First-principles data

| Compound | Symmetry | Case | Theory | Remark | Result |
|---|---|---|---|---|---|
| 1T-HfSe$_2$ | No. 164 | - | HSE06 with spin–orbit coupling | - | undoped conductivity over relaxation time (600 K) 0.00098 ×10¹⁸ per Ω m s; undoped conductivity over relaxation time (900 K) 0.042 ×10¹⁸ per Ω m s |
| Cr$_2$TiNbN$_4$ | No. 10 | spins 120° spiral | GGA-PBEsol | - | density of states within about 0.4 eV of the Fermi level 0.487 states/eV per atom; largest spin moment on one atom 2.024 μB; energy relative to the parallel start 34.93 meV per Cr atom |
| Li$_3$DySb$_2$ | No. 164 | - | HSE | 4f levels left out | calculated least direct gap 1.36 eV |
| wulfenite (PbMoO$_4$) | No. 88 | free carriers (electrons) | r2SCAN with spin–orbit coupling | - | Seebeck coefficient at 600 K (doping 1e+18 per cm³) -721 μV/K; Seebeck coefficient at 600 K (doping 1e+19 per cm³) -522 μV/K; Seebeck coefficient at 600 K (doping 1e+20 per cm³) -324 μV/K; Seebeck coefficient at 600 K (doping 1e+21 per cm³) -128 μV/K |
| Y4Rh3Zn | Pmmm | (011) surface, ending in Y (out of YRh) over YRh and YRh | r²SCAN | - | work function 3.05 eV |
| tetradymite-type Sb$_2$Te$_2$Se | - | p-type carriers | r2SCAN with spin–orbit coupling | The undoped crystal's own electrons and holes change the coefficient by 10 μV/K or more up to 10¹⁸ per cm³ at 300 K, up to 10¹⁹ at 600 K and up to 10²⁰ at 900 K, and the second set's often at heavier doping and lower temperature too. Those values hang on the gap, and on giving electrons and holes the same relaxation time. r2SCAN usually makes a gap too narrow. HSE06 gives these bands a gap of 0.03 eV | highest power factor over relaxation time (300 K) 22 ×10¹⁰ W/(m K² s); highest power factor over relaxation time (600 K) 51 ×10¹⁰ W/(m K² s); highest power factor over relaxation time (900 K) 81 ×10¹⁰ W/(m K² s) |
| La2Ir9B6 | P6/mmm | - | r²SCAN | - | absorption of a small sphere in water (400 to 700 nm) 13 μm²/μm³; absorption of a small sphere in water (700 to 1350 nm) 5.8 μm²/μm³ |
| Cs$_3$CmF$_6$ | No. 14 | - | r²SCAN | - | energy above hull 18 meV/atom; cohesive energy 4.55 eV/atom; density 5.08 g/cm³; net moment 7 μB per formula unit; formation energy with spin-orbit coupling -3.428 eV/atom |
| Mn$_3$Ti(PO$_4$)$_4$ | No. 6 | - | r2SCAN+U | - | hole mass (along b) 1.6 m_e; hole mass (at 10° from the normal to the bc plane) 6.5 m_e; hole mass (at 10° from c) 25 m_e |
| CoVO$_4$ | No. 12 | - | r2SCAN+U | - | electrons per atom (filled shells, Co 3d) 7.1; band centre from the valence band top (filled shells, Co 3d) -2.28 eV; electrons per atom (filled shells, V 3d) 2.9; band centre from the valence band top (filled shells, V 3d) -3.79 eV; electrons per atom (filled shells, O 2p) 4.8; band centre from the valence band top (filled shells, O 2p) -3.23 eV |
| Sr$_6$Zn$_5$In | No. 65 | - | r²SCAN | - | states at the Fermi level per eV per atom of its element (Sr 4d) 0.70; states at the Fermi level per eV per atom of its element (Zn 3d) 0.005; states at the Fermi level per eV per atom of its element (In 5s) 0.043; states at the Fermi level per eV per atom of its element (In 5p) 1.10 |
| Sc$_{12}$Co$_6$Ru | No. 204 | - | r²SCAN | - | volume 18.4 Å³ per atom |
| C$_7$H$_7$NO$_6$Sr | No. 2 | - | HSE | - | calculated layer band gap 4.71 eV |
| KNaSr$_2$Cl$_6$ | No. 146 | -0.8% biaxial strain in the (10-10) plane | r²SCAN | - | volume 30.8 Å³ per atom |
| trigonal Er$_2$O$_2$Se(01$\bar{1}$1) covered by cubic YPt$_2$(110) | - | - | r2SCAN+rVV10 with HSE06 band edges | this method failed a lab check: a barrier's change between two metals on one substrate; 4f levels left out | electron barrier 1.16 eV; hole barrier 1.81 eV |
| ZrTaWMo | Pm | - | EAM (force field) | - | bulk modulus 209 GPa |